Simulation summary

Within r2SCAN, Ti4PtN2 in Cmcm is found to have a bare Drude plasma energy of 3.59 eV, a smallest principal value of unscreened ħω_p of 2.32 eV, a lowest-energy plasmon of 11.63 eV, a LSPR quality factor −ε′/ε″ (λ = 633 nm) of 0.11, an opaque-surface solar absorptance α_sol of 42 % and a light transmittance τv of a 10 nm layer of 27 %.
NbPd6Sn in P4/mmm was studied in r2SCAN, where its bare Drude plasma energy equals 3.15 eV, its smallest principal value of unscreened ħω_p equals 3.10 eV, its lowest-energy plasmon equals 19.99 eV, its opaque-surface solar absorptance α_sol equals 38 %, its light transmittance τv of a 10 nm layer equals 12 % and its width of the photon-energy range with hyperbolic dispersion equals 0.00 eV.
Zn3GaAl in P63mc was studied in r2SCAN, where its bare Drude plasma energy equals 9.15 eV, its smallest principal value of unscreened ħω_p equals 8.73 eV, its lowest-energy plasmon equals 13.71 eV, its LSPR quality factor −ε′/ε″ (λ = 633 nm) equals 2.8, its opaque-surface solar absorptance α_sol equals 10 % and its light transmittance τv of a 10 nm layer equals 10 %.
Pd8GeAs2 in C2/m was studied in r2SCAN, where its bare Drude plasma energy equals 4.29 eV, its smallest principal value of unscreened ħω_p equals 3.48 eV, its LSPR quality factor −ε′/ε″ (λ = 633 nm) equals 0.19, its opaque-surface solar absorptance α_sol equals 41 %, its light transmittance τv of a 10 nm layer equals 27 % and its width of the photon-energy range with hyperbolic dispersion equals 0.00 eV.
Within r2SCAN, Ni2CuGa2 in P4/mbm is found to have a bare Drude plasma energy of 5.38 eV, a smallest principal value of unscreened ħω_p of 5.02 eV, a lowest-energy plasmon of 14.71 eV, an opaque-surface solar absorptance α_sol of 43 %, a light transmittance τv of a 10 nm layer of 21 % and a width of the photon-energy range with hyperbolic dispersion of 0.00 eV.
Within r2SCAN, La2RhSi3 in Fmmm is found to have a bare Drude plasma energy of 1.87 eV, a smallest principal value of unscreened ħω_p of 1.67 eV, a lowest-energy plasmon of 14.06 eV, an opaque-surface solar absorptance α_sol of 51 %, a light transmittance τv of a 10 nm layer of 25 % and a width of the photon-energy range with hyperbolic dispersion of 0.00 eV.
Within r2SCAN, Zr2GaSb3 in P-4m2 is found to have a bare Drude plasma energy of 3.89 eV, a smallest principal value of unscreened ħω_p of 1.74 eV, a lowest-energy plasmon of 16.81 eV, an opaque-surface solar absorptance α_sol of 50 %, a light transmittance τv of a 10 nm layer of 25 % and a width of the photon-energy range with hyperbolic dispersion of 0.00 eV.
Mg2RhIn in P63/mmc was studied in r2SCAN, where its bare Drude plasma energy equals 5.70 eV, its smallest principal value of unscreened ħω_p equals 5.03 eV, its lowest-energy plasmon equals 12.85 eV, its LSPR quality factor −ε′/ε″ (λ = 633 nm) equals 0.09, its opaque-surface solar absorptance α_sol equals 36 % and its light transmittance τv of a 10 nm layer equals 32 %.